Cs2ZnO2 [Ibam] / HSEsol / mean atomic volume: 21.7 Å^3/atom
orthorhombic PtF4 (010) deposited on PbFCl-type BaHBr (101) / r2SCAN+rVV10 / smallest cross-interface atomic separation: 2.39 Å
Ca2Pt2Ag [C2/c] / r2SCAN meta-GGA / mean imaginary part of the interband dielectric function from 800 to 2500 nm: 26
ordered Ga0.875Al0.125S [No. 156] / r2SCAN+D3(BJ) / lowest zone-center optical phonon frequency (negative if imaginary): 15.44 cm⁻¹
InGaCrF6 [C2] / r2SCAN+U shifted to the HSE06 gap / refractive index in the long-wavelength limit: 1.58 / ε_inf: 2.49 / refractive index at 589 nm: 1.60 / optical birefringence (λ → ∞): 0.013 / refractive-index anisotropy at 589 nm: 0.015 / Abbe number: 30
PdZr2 [No. 140] / r2SCAN meta-GGA / ρ_calc: 7.934 g cm⁻³ / mean nearest-neighbour (NN) spacing: 2.808 Å / cell length a: 6.682 Å / lattice parameter c: 5.417 Å / average Zr-site bond length (15 nearest neighbors): 3.256 Å; vs lab value: PdZr2 (amorphous): density 7.97 g/cm³ (melt-spun metallic glass, nominal composition)
NiHf2S4 [No. 8] / r2SCAN meta-GGA / bulk modulus K: 80 GPa
La3Y2Ir2 [No. 12] / r2SCAN meta-GGA / mean atomic volume: 29.3 Å^3/atom